Computed values

[CHGNet 0.3.0 (machine-learned potential)] cubic TaC: unit cell volume = 90.20 Å³, number of atoms in the cell = 8, volume per atom = 11.27 Å³
[DFT-r2SCAN] Zr4CuP in P4/mcc: cell volume = 226.2 Å³, number of atoms in the cell = 12
[DFT-r2SCAN] Ca2CuH3 in Immm: unit cell volume = 168.0 Å³, number of formula units Z = 2, volume per atom = 14.00 Å³
[DFT (LDA)] AlB3N2As2 in Cmm2: volume of the unit cell (16 atoms) = 165.7 Å³
[DFT-r2SCAN] Ta4MoFe in P4/mmm: unit cell volume = 98.22 Å³, number of atoms in the cell = 6
[r2SCAN+U] Rb2NpBr2Cl4 in I4/mmm: unit cell volume (Z = 2) = 605.0 Å³
[PET-MAD-S 1.6 (machine-learned potential)] Ti2SiWC4 in Cm: unit-cell volume = 197.6 Å³, number of atoms in the cell = 16
[PET-MAD-S 1.6 (machine-learned potential)] MgZrH6 in R-3m: volume of the unit cell (hexagonal axes, 24 atoms) = 162.3 Å³
[r2SCAN+U+rVV10] strontiofluorite (SrF2): cell volume (Z = 4) = 191.5 Å³, volume per atom = 15.96 Å³
[DFT-PBE] Sb2O3 in Cmme: volume of the unit cell = 537.8 Å³, number of atoms in the cell = 20, volume per atom = 26.89 Å³
[r2SCANh] NaInS2 in R-3m: conventional cell volume (hexagonal axes) = 250.0 Å³, number of formula units Z = 3, volume per atom = 20.83 Å³
[PET-OMat-S (machine-learned potential)] Y2Fe8SiGe in Immm: cell volume V = 343.8 Å³, number of atoms in the cell = 24